PdSeIBr in P-1 was studied in r2SCAN+rVV10, where its principal EFG component Vzz at the Br site equals 70.9 ×10²¹ V/m², its EFG asymmetry parameter η at the Br site equals 0.05, its magnitude of the Br quadrupole coupling constant equals 530 MHz and its highest ν_NQR(Br) equals 265 MHz. InAsS in P21/m was studied in PET-OMat-S (machine-learned potential), where its lowest q = 0 optical phonon frequency ν_opt (minus sign if imaginary) equals 24.89 cm⁻¹. Rh4Mg7Ca3 in C2/m was studied in DFT-r2SCAN, where its reflectivity (450 nm) equals 58 %, its reflectivity (550 nm) equals 61 %, its reflectivity (633 nm) equals 64 % and its reflectivity (650 nm) equals 64 %. Within DFT-r2SCAN, Cr2V3TaB4 in I4/m is found to have a max. atomic moment of 0.68 Bohr magnetons, a spontaneous magnetization of 0.04 T and a magnitude of the spin polarization at the Fermi level of 36 %. Within MACE-MPA-0 (machine-learned potential), BiInMnZr3Hf3 in P-6 (1 + 1 superlattice) (remark: doubtful: it relaxed to a cell whose proportions differ from the given one's by over 8%) is found to have a Voigt–Reuss–Hill shear modulus of 44.25 GPa, a VRH-averaged elastic modulus E of 115.9 GPa, a C11 of 156.4 GPa, a C12 of 76.64 GPa, a C13 of 80.55 GPa and a C33 of 127.5 GPa. Within r2SCAN+rVV10, NbS2Br2 in C2/m (at 600 K) is found to have a lattice thermal conductivity of 2.3 W/m-K, a lattice contribution to thermal conductivity in the isotopically pure limit of 2.3 W/m-K, a lattice thermal conductivity κL for 100 nm grains of 1.8 W/m-K, a phonon thermal diffusivity Dph of 1.4 mm²/s, a ρc_v of 1.65 MJ/(m³ K) and a heat-capacity-weighted anharmonic linewidth-to-frequency ratio in percent of 3.3. Within r2SCAN with HSE06 band edges, Nd on Na's site in Na2PtH6 in Fm-3m is found to have a number of unpaired electrons outside 4f shells in charge state +2 of 0.00 and a number of unpaired electrons outside 4f shells in charge state +1 of 1. Al3PAs2 in P63mc was studied in DFT-r2SCAN, where its lowest q = 0 optical phonon frequency ν_opt (minus sign if imaginary) equals 48.72 cm⁻¹, its average lattice thermal conductivity at 300 K equals 55.40 W/m-K, its lattice thermal conductivity perpendicular to the c axis at 300 K equals 63.82 W/m-K, its c-axis phonon thermal conductivity κph at T = 300 K equals 38.57 W/m-K and its average lattice thermal conductivity of the isotopically pure crystal at 300 K equals 55.40 W/m-K. Within r2SCAN + spin-orbit coupling, Cs3OF in P21/m is found to have a valence-band spin splitting Δv of 0.00 meV, a valence-band spin-splitting coefficient α of 0.00 eV Å, a conduction-band spin splitting of 0.00 meV and a conduction-band spin-splitting constant α of 0.00 eV Å. Pt4Pd2Ca2P in I4/mmm was studied in DFT-r2SCAN, where its palladium 4d occupation number per atom equals 9.4, its mean energy of the filled palladium 4d states measured from the Fermi level equals -3.20 eV, its platinum 5d occupation number per atom equals 9.1, its mean energy of the filled platinum 5d states measured from the Fermi level equals -3.48 eV, its phosphorus 3p occupation number per atom equals 3.5 and its mean energy of the filled phosphorus 3p states measured from the Fermi level equals -6.20 eV. Within DFT-r2SCAN, Sr3ZnIn in Cmcm is found to have a magnitude of the In quadrupole coupling constant of 47.4 MHz and a highest ν_NQR(In) of 7.86 MHz. Pt2AuGa4 in C2/m was studied in DFT-r2SCAN, where its abs. cross section per particle volume (small sphere in water, 400–700 nm) equals 18 μm²/μm³ and its abs. cross section per particle volume (small sphere in water, 700–1350 nm) equals 5.1 μm²/μm³. Within DFT-r2SCAN, Sn2La2Ge in Cmcm is found to have an average volume per atom of 29.4 Å3/atom. A H interstitial (H_{i}) in Al3AsP2 in Cc was studied in the study of a defect (r2SCAN+rVV10, against HSE06's band edges), where its defect formation energy at mid-gap under the most favorable growth conditions equals 1.98 eV. Cu3YBa2O6F in Pmmm was studied in DFT-r2SCAN, where its computed minimum direct band gap equals 0.67 eV. The (100) surface of tetragonal LaOF in P4/nmm (ending in half a plane of LaOF over LaOF) was studied in DFT-r2SCAN, where its outward relaxation of surface O atoms relative to the slab center equals -0.11 Å, its outward relaxation of surface La atoms relative to the slab center equals -0.21 Å and its outward relaxation of surface F atoms relative to the slab center equals -0.10 Å. Within DFT-r2SCAN, InTi2C MAX phase is found to have an average net Bader charge per Ti atom of 1.48 e, an average net Bader charge per In atom of -0.83 e and an average net Bader charge per C atom of -2.13 e. Within r2SCAN+rVV10, GaCsS2-mC16 in C2/c is found to have an rms atomic displacement of cesium per Cartesian direction at 298 K of 0.170 Å, an rms atomic displacement of gallium per Cartesian direction at 298 K of 0.130 Å and an rms atomic displacement of sulfur per Cartesian direction at 298 K of 0.146 Å. Al2Ni3V in P4/mmm was studied in DFT-r2SCAN, where its average net Bader charge per V atom equals 0.99 e, its average net Bader charge per Ni atom equals -1.58 e and its average net Bader charge per Al atom equals 1.88 e. Mg3ZnS2Se2 in P3m1 was studied in DFT-r2SCAN, where its average volume per atom equals 23.5 Å3/atom. Sr3Sn2Se5 in C2/m was studied in r2SCAN+rVV10, where its D_calc equals 5.07 g/cm^3, its energy above the convex hull of competing phases equals 53 meV/atom and its E_coh equals 4.20 eV atom⁻¹. La5Mg4Zn4 in I4/m was studied in DFT-r2SCAN, where its formation energy equals -0.23 eV atom⁻¹. Tin-119 Mössbauer spectra of Sn3Ni2Ca in C2/m was studied in DFT-r2SCAN, where its site-averaged isomer shift δIS (CaSnO3 or SnO2 reference) equals 1.88 mm/s. Within r2SCAN+SOC, a neutral Si-on-Sn antisite defect (Si_{Sn}) (next to 1 C) in Sn2Si4C3Ge3 in P1 (24-atom cell, from the pure elements) (remark: doubtful: it includes the strain energy of another functional's geometry) is found to have a formation energy E_f of -0.93 eV. AuKBaF6 in C2 was studied in r2SCAN-L (remark: doubtful), where its electron effective mass equals 4.04 m_e. Within DFT-r2SCAN, InNb2O6 in C2/m (remark: metallic, and in good metals electrons carry most of the heat) is found to have a K/G of 1.68, a longitudinal sound velocity vL of 5.34 km/s, a transverse wave speed cT of 3.08 km/s, an average elastic wave velocity vm of 3.42 km/s, a Debye temperature (ΘD) of 427 K and a κL,min of 1.1 W/m-K. Within r2SCAN+U, Pd3FeBi2O8 in P-1 is found to have an rms atomic displacement of bismuth per Cartesian direction at 298 K of 0.082 Å, an rms atomic displacement of iron per Cartesian direction at 298 K of 0.075 Å, an rms atomic displacement of palladium per Cartesian direction at 298 K of 0.064 Å and an rms atomic displacement of oxygen per Cartesian direction at 298 K of 0.079 Å. Within DFT-r2SCAN, BaUO2(PO4)F in P21/c (at 300 K) is found to have a frequency at 50% cumulative lattice thermal conductivity of 39 cm⁻¹ and a frequency at 90% cumulative lattice thermal conductivity of 301 cm⁻¹. Within DFT-PBEsol, SrAgCuGe2 in I-4m2 is found to have a lowest q = 0 optical phonon frequency ν_opt (minus sign if imaginary) of 53.21 cm⁻¹, a ρab (phonon-limited, 300 K) of 15.35 uOhm cm, a c-axis resistivity due to electron-phonon scattering at 300 K of 7.946 uOhm cm, a λ of 0.331 and an electronic mean free path at T = 300 K of 11.78 nm. Within DFT-PBEsol, Ta2PtCu3 in R-3m is found to have a lowest q = 0 optical phonon frequency ν_opt (minus sign if imaginary) of 73.11 cm⁻¹. a Sr3SiO5(101) (P4/ncc)/Cs2PtCl6(111) (Fm-3m) junction was studied in r2SCAN+rVV10 with HSE06 band edges, where its VBO (Sr3SiO5 relative to Cs2PtCl6) equals 1.49 eV and its CBO (Sr3SiO5 relative to Cs2PtCl6) equals 3.94 eV. Within DFT-r2SCAN, ZnGa6Al12 in R-3 is found to have an abs. cross section per particle volume (small sphere in water, 400–700 nm) of 3.4 μm²/μm³ and an abs. cross section per particle volume (small sphere in water, 700–1350 nm) of 1.0 μm²/μm³.